Crystal, Space group, Method, Result
PdZr16As15, Im-3m, r2SCAN meta-GGA, cell volume V (Z = 2) 1300 Å³
Rh5OsP3, I-4m2, r2SCAN meta-GGA, cell volume V (18 atoms) 251.8 Å³; volume per atom 13.99 Å³
SnRh3Mg6, P4/mmm, DFT (PBEsol), cell volume V 173.7 Å³; number of formula units Z 1
WZnSrO5, C2/c, r2SCAN meta-GGA, cell volume V 434.5 Å³; number of atoms in the cell 32
ordered Hg0.8Zn0.2Te, R3m, PET-OMat-S+D3(BJ) (machine-learned potential), "cell volume V (hexagonal axes, 30 atoms) 1013 Å³"
EuB2O3F2, P6_3cm, r2SCAN meta-GGA, cell volume V 158.2 Å³; number of formula units Z 2
WTa5, P4/mmm, MS-PBEl, cell volume V (Z = 1) 104.1 Å³
AlGaP2, P3m1, MACE-MPA-0 (machine-learned potential), cell volume V 83.76 Å³; number of formula units Z 1